Calculated properties

C15H15NO5 [P-1, triclinic] by r2SCAN+rVV10 → electrons per atom (filled shells, N 2p) 3.3, band centre from the valence band top (filled shells, N 2p) -5.51 eV